Task: estimate the r2SCAN meta-GGA result for HfZr2TiO (No. 123).
Answer: spin polarization at E_F 6 %

Q: What does r²SCAN+U give for Ra2YbWO6 (No. 225)?
A: The spin polarization at E_F is -100 %.